DFT results

Compound, Symmetry, Method, Remark, Result, measured
Mg2PbGeN4, Pmn21, DFT-r2SCAN, -, density 6.003 g/cc; mean nearest-neighbour (NN) spacing 1.955 angstrom; a-axis length 6.663 angstrom; b 5.884 angstrom; c-axis lattice parameter 5.425 angstrom; average nearest-neighbor distance at the 4-coordinate Pb site 2.197 angstrom, -
LaNdAcMnPO₃Te, R3̄m, DFT-HSE06, -, density 6.69 g/cc; energy relative to competing phases 89 meV per atom, -
amorphous 69.3HfO₂–25.5Al₂O₃–5.2Nb₂O₅ (mol%), -, r2SCAN+rVV10, a learned potential made the glass, density 6.97 g/cc, -
V-Fe-Al compound V₂Fe₃Al, P4/mmm, DFT-r2SCAN, -, density 6.97 g/cc, -
SbAs, R3m, rev-vdW-DF2, -, density 6.20 g/cc; total DOS at the Fermi energy 0.10 per eV per atom, "SbAs (allemontite, R-3m): density = 6 g/cm³"
CaCuPt2O6, Immm, r2SCAN+U, -, density 8.81 g/cc; energy relative to competing phases 20 meV per atom, -
amorphous Hf56Al35Si9 oxide, -, r2SCAN+rVV10, a learned potential made the glass, density 6.97 g/cc, -
V-Re compound V₄Re₅, I4/mmm, DFT-r2SCAN, -, density 15.00 g/cc; mean nearest-neighbour (NN) spacing 2.604 angstrom; a-axis length 9.112 angstrom; c-axis lattice parameter 3.026 angstrom; average distance from the Re site to the atoms in its nearest-neighbour shell 2.789 angstrom, -
Ni-Cu-Au-Sn compound Ni₂CuAuSn₈, I4/mmm, DFT-r2SCAN, -, density 8.389 g/cc; mean nearest-neighbour (NN) spacing 2.745 angstrom; a-axis length 6.359 angstrom; c-axis lattice parameter 13.00 angstrom; mean interatomic distance between copper and its 8 nearest neighbouring atoms 2.780 angstrom; mean interatomic distance between gold and its 8 nearest neighbouring atoms 2.858 angstrom, -
thortveitite-type indium digermanate, C2/m, DFT-r2SCAN, -, density 5.64 g/cc; energy relative to competing phases 12 meV per atom; E_coh 4.75 eV/atom, -
K₃P (tripotassium phosphide), P6₃/mmc, r2SCAN+rVV10, -, density 1.80 g/cc; energy relative to competing phases -53 meV per atom; E_coh 1.95 eV/atom, -
Sc₃ZrN₃ (scandium zirconium nitride), C2/m, DFT-r2SCAN, -, density 4.73 g/cc; energy relative to competing phases 52 meV per atom; E_coh 6.42 eV/atom; total DOS at the Fermi energy 0.42 per eV per atom, -